Calculated properties

BEEF-vdW predicts that tetragonal In2CuAsSe2 in I-4m2 has a conventional cell volume (12 atoms) of 330.2 Å³.
DFT-HSE06 predicts that cubic La2MgCa in Fm-3m has a conventional cell volume of 567.8 Å³ and a number of formula units Z of 4.
B3LYP predicts that EuCd2P2 in P-3m1 has a conventional cell volume (Z = 1) of 123.8 Å³ and a volume per atom of 24.76 Å³.
DFT-PBEsol predicts that hexagonal In3Co2Nb3 in P-62m has a conventional cell volume of 134.1 Å³, a number of atoms in the cell of 8 and a volume per atom of 16.76 Å³.